Simulation summary

Crystal & Symmetry & Case & Functional & Remark & Result \\
\hline
VRaF$_6$ & C2/m, monoclinic & - & r2SCAN+U & - & magnetic moment per atom 0.12 μB per atom \\
(0 1 $\bar{1}$) AuPS$_4$ surface & P$\bar{1}$, triclinic & S termination above S and S & r2SCAN+rVV10 & - & specific surface energy 0.12 J m⁻² \\
MoN$_2$ & P$\bar{6}$m2, hexagonal & - & DFT-r2SCAN & - & 11 component of the elastic stiffness tensor in Voigt notation 552 GPa; 12 component of the elastic stiffness tensor in Voigt notation 188 GPa; 13 component of the elastic stiffness tensor in Voigt notation 191 GPa; 33 component of the elastic stiffness tensor in Voigt notation 1008 GPa; 44 component of the elastic stiffness tensor in Voigt notation 213 GPa \\
K2LiCu3F12 & C2 & - & r2SCAN shifted to the HSE06 gap & - & refractive index at 589 nm in a direction 19° from the a axis 1.72; 589 nm refractive index for polarization 54° off the c-axis 1.82; refractive index n along [010] at λ = 589 nm 1.83 \\
(1 0 0) Co$_3$Ge$_4$ surface & C2/m, monoclinic & a half-occupied layer of Ge termination above Ge and Co & DFT-r2SCAN & - & workfunction 4.70 eV \\
LaO$_4$N & Pmmn, orthorhombic & - & DFT-HSE06 & - & computed band gap 4.22 eV \\
α-MnMoO4-type VCrO$_4$ & - & - & DFT-HSE06 & - & computed direct band gap 3.73 eV \\
TiV2C3 & C2/m & (131) surface & DFT-r2SCAN & - & specific surface energy 1.47 J m⁻² \\
Zn$_{11}$La & I4$_1$/amd, tetragonal & - & DFT-r2SCAN & - & L* 87; a* -1; b* value 2; chroma C* 2 \\
RuCoZr$_2$ & P4/mmm, tetragonal & - & DFT-r2SCAN & - & occupation n_4d per Zr atom 3.0; mean energy of the filled zirconium 4d states measured from the Fermi level -2.57 eV; occupation n_3d per Co atom 7.8; mean energy of the filled cobalt 3d states measured from the Fermi level -2.34 eV; occupation n_4d per Ru atom 7.4; mean energy of the filled ruthenium 4d states measured from the Fermi level -2.73 eV \\
TaZr$_2$HfN & P4/mmm, tetragonal & - & DFT-r2SCAN & - & absorptive part ε$_2$ of the interband dielectric function averaged from 800 to 2500 nm 31 \\
ZnSiN$_2$(010)/GeAsSe(001) heterojunction & - & - & r2SCAN+rVV10 with HSE06 band edges & - & E$_v$(film) - E$_v$(substrate) -0.232 eV; E$_c$(film) - E$_c$(substrate) 2.37 eV \\
CuMg$_{14}$Sb & P$\bar{6}$m2, hexagonal & - & DFT-r2SCAN & - & reflectivity (450 nm) 84 %; reflectivity (550 nm) 84 %; reflectivity (633 nm) 84 %; reflectivity (650 nm) 83 % \\
ordered Ga$_{0.5}$Al$_{0.5}$N & Pmc2$_1$, orthorhombic & point defect v$_{Ga}$ & DFT-HSE06 & - & (2-/3-) thermodynamic transition level above the valence band edge 2.80 eV; (2-/3-) thermodynamic transition level below the conduction band edge 1.58 eV \\
Al$_2$NiZr & Pnma, orthorhombic & - & DFT-r2SCAN & - & occupation n_4d per Zr atom 3.1; mean energy of the filled zirconium 4d states measured from the Fermi level -2.16 eV; occupation n_3d per Ni atom 8.9; mean energy of the filled nickel 3d states measured from the Fermi level -2.45 eV; occupation n_3p per Al atom 2.4; mean energy of the filled aluminum 3p states measured from the Fermi level -3.34 eV \\
Al$_5$P$_3$Se$_3$ & Pmm2, orthorhombic & - & DFT-r2SCAN & - & average on-site IFC (Al) 177 N/m; average on-site IFC (P) 198 N/m; average on-site IFC (Se) 136 N/m \\
LaPdZn3 & P63/mmc & - & DFT-r2SCAN & - & L* 81; a* 0.00; b* value 4; chroma C* 4 \\
KBiCu2F8 & I422 & - & DFT-r2SCAN & - & formation energy -2.31 eV/atom \\
Zn2SeS & R3m & interstitial Se, in the growth that favours it most & r2SCAN with HSE06 band edges & - & charge-state +2 formation energy (E$_F$ at the VB maximum) 2.38 eV; charge-state -1 formation energy (E$_F$ at the VB maximum) 5.48 eV \\
Y3IrPt2Sn3 & P-62m & - & DFT-r2SCAN & - & unscreened plasma energy ħω_pl 3.6 eV; root-mean-square Fermi velocity 0.53 ×10⁶ m/s; logarithmic average phonon frequency ω$_{log}$ 13 meV; ħω̄_2 15 meV; λ⟨ω²⟩ 49 meV²; phonon energy at which the cumulative electron-phonon coupling λ(ω) reaches half its total 14 meV \\
Bi$_2$PrLi$_3$ & P$\bar{3}$m1, trigonal & holes & DFT-HSE06 & - & peak τ-scaled power factor σS²/τ at 300 K 4.4 ×10¹⁰ W/(m K² s); peak τ-scaled power factor σS²/τ at 600 K 16 ×10¹⁰ W/(m K² s); peak τ-scaled power factor σS²/τ at 900 K 33 ×10¹⁰ W/(m K² s) \\
C$_{12}$H$_{17}$ClFNO & P2$_1$, monoclinic & - & r2SCAN + SOC & - & spin-splitting energy ΔE (VB) 0.00 meV; conduction band spin-splitting energy 0.00 meV \\
double perovskite NbGdSr$_2$O$_6$ & - & - & DFT-r2SCAN & - & ∂E$_g$/∂p -1.0 meV/GPa; computed volume deformation potential of the band gap a$_V$ 0.14 eV; computed derivative of the smallest direct gap with respect to ln V 0.14 eV; log-log slope of magnetic moment versus volume 0.02; bulk modulus −V(∂P/∂V) 144 GPa \\
ZnSb2 & I4122 & - & DFT-HSE06 & doubtful & computed band gap 0.24 eV \\